Calculated properties

We ran PET-OMat-S (machine-learned potential) on AuGaSe2 (space group P42/m) (+2% biaxial (110) strain at constant perpendicular cell length) and found that its lowest zone-center optical phonon frequency (negative if imaginary) is 40.49 1/cm.
We ran r2SCAN on HfNi4Cu (space group F-43m) and found that its bulk elastic modulus is 202 GPa.
We ran r2SCAN on InNiO3 (space group P63/mmc) and found that its highest magnetic moment on any atom is 0.90 μ_B, its magnetic polarization J is 0.00 T, its absolute spin polarisation at the Fermi level is 0.00 % and its lowest energy among non-FM spin configurations, referenced to FM is -89 meV per magnetic atom.
When lithium at an interstitial site (Li_{i}) in FeSi-type ruthenium monosilicide is calculated with r2SCAN, against HSE06's band edges, the donor transition level below the conduction band minimum is 0.09 eV and the distance of the deepest charge transition level from the closer band edge is 0.09 eV.